{"formula": "IrCo5Al2", "sg": "Amm2", "xc": "PBEsol+DMFT", "electronic heat capacity coefficient γ [mJ/(mol K²)]": 77.488}
{"formula": "Ba2IrO6", "sg": "P63mc", "xc": "r2SCAN", "isochoric heat capacity (50 K) [J/(mol K)]": 55.8, "isochoric heat capacity (100 K) [J/(mol K)]": 100.8, "isochoric heat capacity (200 K) [J/(mol K)]": 153.0, "isochoric heat capacity (298 K) [J/(mol K)]": 181.8, "isochoric heat capacity (600 K) [J/(mol K)]": 211.5, "isochoric heat capacity (1000 K) [J/(mol K)]": 219.6}
{"formula": "TaRh2", "sg": "Pnma", "xc": "r2SCAN", "vibrational entropy (50 K) [J/(mol K)]": 10.2, "vibrational entropy (100 K) [J/(mol K)]": 36.9, "vibrational entropy (200 K) [J/(mol K)]": 79.5, "vibrational entropy (298 K) [J/(mol K)]": 107.4, "vibrational entropy (600 K) [J/(mol K)]": 158.4, "vibrational entropy (1000 K) [J/(mol K)]": 196.5}
{"formula": "In3AsS6", "sg": "P-1", "xc": "PET-MAD, harmonic, on a structure that the potential relaxed and DFT didn't", "ratio of the lowest phonon gap's upper edge to its lower (1 if there is no gap) by a learned potential": 1, "zero-point energy by a learned potential [meV per atom]": 33.7, "vibrational entropy at 298 K by a learned potential [J/(mol K)]": 331}
{"formula": "TiPd4Sn", "sg": "C2/m", "xc": "r2SCAN", "energy above hull [meV/atom]": 39, "cohesive energy [eV/atom]": 4.63, "states at Fermi level [per eV per atom]": 0.53, "unenhanced Sommerfeld coefficient [mJ/(mol K²)]": 7.50, "density [g/cm³]": 10.37, "formation energy with spin-orbit coupling [eV/atom]": -0.571}
{"formula": "Sn4(PO4)3", "sg": "R3c", "xc": "r2SCAN", "energy above hull [meV/atom]": 109, "cohesive energy [eV/atom]": 4.94, "states at Fermi level [per eV per atom]": 0.37, "unenhanced Sommerfeld coefficient [mJ/(mol K²)]": 16.7, "density [g/cm³]": 3.87, "formation energy with spin-orbit coupling [eV/atom]": -1.923}
{"formula": "Ti3P2S8", "sg": "P-3m1", "xc": "r²SCAN+rVV10", "energy above hull [meV/atom]": 128, "cohesive energy [eV/atom]": 4.56, "states at Fermi level [per eV per atom]": 0.30, "unenhanced Sommerfeld coefficient [mJ/(mol K²)]": 9.2, "density [g/cm³]": 2.61}
{"formula": "Ti10Ga6N", "sg": "P-31m", "xc": "r2SCAN", "energy above hull [meV/atom]": 4, "cohesive energy [eV/atom]": 4.74, "states at Fermi level [per eV per atom]": 0.59, "unenhanced Sommerfeld coefficient [mJ/(mol K²)]": 23.6, "density [g/cm³]": 5.79}